Within r2SCAN, orthorhombic Fr₂LiAsO₄ in Cmc2₁ is found to have a cell volume (32 atoms) of 635.2 Å³ and a volume per atom of 19.85 Å³. Within r2SCAN+rVV10, orthorhombic C₇H₇BrOS in P2₁2₁2₁ is found to have a cell volume (68 atoms) of 797.6 Å³. hexagonal Ti₄AlSiN₂ in P-6m2 was studied in r2SCAN, where its cell volume equals 101.2 Å³ and its number of atoms in the cell equals 8. orthorhombic SiGe₉ in Imm2 was studied in PBE, where its cell volume equals 471.3 Å³ and its number of formula units Z equals 2. Within r2SCAN+rVV10, Na2PdP in Cmcm is found to have a cell volume of 316.6 Å³ and a number of atoms in the cell of 16. bcc Au was studied in EAM (force field), where its cell volume equals 34.51 Å³, its number of atoms in the cell equals 2 and its volume per atom equals 17.26 Å³. rhombohedral InPbS in R-3m was studied in rev-vdW-DF2, where its cell volume (hexagonal axes) equals 525.0 Å³, its number of atoms in the cell equals 18 and its volume per atom equals 29.16 Å³. Within PBEsol, tetragonal Ba₂Al₂P₂O in I4/mmm is found to have a cell volume (14 atoms) of 330.2 Å³ and a volume per atom of 23.59 Å³. monoclinic In₃Ga₂As₂Sb₃ in C2 was studied in PET-MAD-S 1.6 (machine-learned potential), where its cell volume equals 595.3 Å³, its number of formula units Z equals 2 and its volume per atom equals 29.76 Å³. Within r2SCAN, Mg6VO8 in Fm-3m is found to have a cell volume (Z = 4) of 592.2 Å³ and a volume per atom of 9.870 Å³. Within HSE06, LiRbK2OI2 in I4mm is found to have a cell volume of 496.1 Å³ and a number of formula units Z of 2. rhombohedral Li₃TaSSe₃ in R3m was studied in HSE06, where its cell volume (hexagonal axes, Z = 3) equals 730.0 Å³.